{"formula": "monoclinic Mg2TiNbN4", "sg": "P2/m", "xc": "r2SCAN", "T_lum (film thickness 10 nm) [%]": 63, "hyperbolic bandwidth [eV]": 0.32, "absorptive part ε2 of the interband dielectric function averaged from 800 to 2500 nm": 0.94}
{"formula": "monoclinic Mg3InN3", "sg": "P2/m", "xc": "r2SCAN", "formation enthalpy [eV atom⁻¹]": -0.6}
{"formula": "tetragonal V2ZnGa", "sg": "P4/mmm", "xc": "r2SCAN", "number of electrons in occupied 3d states per V atom": 4.0, "normalized first moment of the occupied V 3d projected density of states about EF [eV]": -1.84, "number of electrons in occupied 3d states per Zn atom": 9.9, "normalized first moment of the occupied Zn 3d projected density of states about EF [eV]": -7.72, "number of electrons in occupied 4s states per Ga atom": 1.3, "normalized first moment of the occupied Ga 4s projected density of states about EF [eV]": -7.45}
{"formula": "tetragonal Te3Se", "sg": "P4/mmm", "xc": "r2SCAN+rVV10", "worst-axis ρ0λ [×10⁻¹⁶ Ω m²]": 7.29}
{"formula": "(111)-oriented Heusler ScPd2Pb surface", "case": "terminated by a half-occupied layer of Pb over Pd", "xc": "r2SCAN", "half the trace of the surface stress tensor (tensile positive) [N/m]": 1.9}
{"formula": "tetragonal BaPr2In2O7", "sg": "P42/mnm", "xc": "r2SCAN", "B/G": 2.34, "longitudinal sound velocity vL [km s⁻¹]": 5.59, "shear wave velocity [km s⁻¹]": 2.92, "average sound velocity [km s⁻¹]": 3.26, "TD [K]": 393, "lower limit of lattice thermal conductivity [W m⁻¹ K⁻¹]": 1.0}
{"formula": "Pm-3n V3Sb(110) on F-43m SiGe(110)", "xc": "r2SCAN+rVV10", "shortest nearest-neighbor distance across the interface [angstrom]": 2.39, "interface dipole potential step ΔV [eV]": -1.15}
{"formula": "monoclinic YOF (yttrium oxyfluoride)", "sg": "P21/c", "case": "yttrium vacancy (V_Y)", "xc": "HSE06", "(-2/-3) charge transition level above the VBM [eV]": 2.09, "(-2/-3) charge transition level below the CBM [eV]": 4.57}
{"formula": "corundum alumina", "case": "V_O-mediated Cl_O diffusion, singly positive", "xc": "r2SCAN", "remark": "At the highest saddle the closed shell isn't the lowest electronic state; this method missed its lab check", "migration energy within the (0 0 1) plane [eV]": 4.98}
{"formula": "monoclinic Y5NS5", "sg": "C2/m", "xc": "r2SCAN", "hyperbolic bandwidth [eV]": 0.00, "absorptive part ε2 of the interband dielectric function averaged from 800 to 2500 nm": 3.5}
{"formula": "orthorhombic ordered GaTe0.5Se0.5", "sg": "Ima2", "case": "-1.5% isotropic strain within the (001) plane", "xc": "HSE06", "cell volume per atom [Å³/atom]": 26}
{"formula": "(0001)-oriented hexagonal CsNb3O6 surface", "sg": "P63/mcm", "xc": "r2SCAN", "surface ionisation energy [eV]": 2.0}
{"formula": "ZnHgAl", "sg": "P4/nmm", "xc": "HSEsol+SOC", "remark": "doubtful", "near-Fermi-level density of states (DOS, window half-width ≈ 0.4 eV) [states/eV per atom]": 0.263}
{"formula": "Ag3ZnIn8", "sg": "Pm-3m", "xc": "r2SCAN", "formation enthalpy [eV atom⁻¹]": -0.1}
{"formula": "monoclinic V5Al2H2", "sg": "C2/m", "xc": "r2SCAN", "cell volume per atom [Å³/atom]": 12}
{"formula": "tetragonal Ag2AuSiSe4", "sg": "I-42m", "xc": "r2SCAN+rVV10", "optical absorption per unit volume of a small spherical particle in water between 400 and 700 nm [μm²/μm³]": 8.9, "optical absorption per unit volume of a small spherical particle in water between 700 and 1350 nm [μm²/μm³]": 11}
{"formula": "orthorhombic Zr5Si2Te2", "sg": "Cmce", "xc": "r2SCAN", "K0 [GPa]": 109}
{"formula": "hexagonal ZrTe2 (zirconium ditelluride)", "sg": "P63mc", "xc": "r2SCAN+D3(BJ)", "lattice parameter a [angstrom]": 3.986, "lattice constant c [angstrom]": 13.73, "mass per unit volume [g/cc]": 6.088, "average nearest-neighbor distance [angstrom]": 2.903, "measured": "ZrTe2 (P-3m1): density = 6.38 g/cm³"}
{"formula": "orthorhombic Fe2CoAl2Ga2", "sg": "Fmmm", "case": "1/1 SL", "xc": "PBEsol", "formation enthalpy [eV atom⁻¹]": -0.3}
{"formula": "orthorhombic AgInTeSe", "sg": "I212121", "case": "CB electrons", "xc": "r2SCAN with spin–orbit coupling", "remark": "The undoped crystal's own electrons and holes change the coefficient by 10 μV/K or more up to 10¹⁸ per cm³ at 900 K, and the second set's often at heavier doping and lower temperature too. Those values hang on the gap, and on giving electrons and holes the same relaxation time. r2SCAN usually makes a gap too narrow. HSE06 gives these bands a gap of 0.81 eV", "maximum PF/τ at 300 K [×10¹⁰ W/(m K² s)]": 0.90, "maximum PF/τ at 600 K [×10¹⁰ W/(m K² s)]": 2.6, "maximum PF/τ at 900 K [×10¹⁰ W/(m K² s)]": 4.9}
{"formula": "monoclinic Mg(BF4)2 (magnesium tetrafluoroborate)", "sg": "C2/m", "case": "CB electrons", "xc": "HSE06 with spin–orbit coupling", "thermopower at 600 K for a doping level of 1e+18 cm⁻³ [μV/K]": -524, "thermopower at 600 K for a doping level of 1e+19 cm⁻³ [μV/K]": -327, "thermopower at 600 K for a doping level of 1e+20 cm⁻³ [μV/K]": -146}
{"formula": "tetragonal Zr3Ni4Bi2Sb2", "sg": "I-42m", "case": "calculated at 600 K", "xc": "r2SCAN", "wavenumber below which vibrational modes carry 50% of the heat current [1/cm]": 44, "wavenumber below which vibrational modes carry 90% of the heat current [1/cm]": 124}
{"formula": "hexagonal YMgPd", "sg": "P-62m", "xc": "r2SCAN", "optical absorption per unit volume of a small spherical particle in water between 400 and 700 nm [μm²/μm³]": 27, "optical absorption per unit volume of a small spherical particle in water between 700 and 1350 nm [μm²/μm³]": 5.7}
{"formula": "hexagonal MoN (molybdenum mononitride)", "sg": "P63/mmc", "xc": "r2SCAN", "frequency-pressure slope of the highest phonon mode [cm-1/GPa]": 3.2, "−d ln ω_max/d ln V": 1.95, "lowest mode gamma of vibrations at 50 cm-1 or higher": 1.64, "bulk modulus (K) [GPa]": 370, "measured": "MoN (δ, hexagonal): bulk modulus = 345 GPa"}